| compound | symmetry | functional | result |
|---|---|---|---|
| W7Mo | Im-3m, no. 229 | GFN1-xTB (tight binding) | conventional cell volume 275.3 Å³; number of formula units Z 2 |
| AlMoGe | P3212, no. 153 | DFT-r2SCAN | conventional cell volume (Z = 3) 134.3 Å³ |